{"compound": "ScSn3F9", "space_group": "R-3", "method": "r²SCAN+rVV10", "remark": "without LO-TO splitting", "highest phonon wavenumber at q = 0 (without LO–TO splitting) [cm⁻¹]": 567}
{"compound": "LiCa2Pt2", "space_group": "Immm", "method": "PBEsol", "formation energy per atom [eV per atom]": -0.78}